formula	space group	functional	formation energy [eV/atom]
YScAl2N4	R-3m	PET-MAD-S 1.6 (machine-learned potential)	-1.63
CsAg2F7	C2/c	r²SCAN	-1.61
ordered K0.75Li1.25S	P-43m	LDA	-1.14
TaWO5(ClO2)	P-1	r2SCAN+rVV10	-1.95